We ran PBEsol+DMFT on VFeIrNi (Pmmm) (+1% biaxial strain in the (001) plane) and found that its electronic specific-heat coefficient γ is 17.232 mJ/(mol K²).
We ran PBEsol+DMFT on SrMo₂Si₂C (P4/mmm, No. 123) (+3.6% shear strain between [100] and [001]) and found that its electronic specific-heat coefficient γ is 8.856 mJ/(mol K²).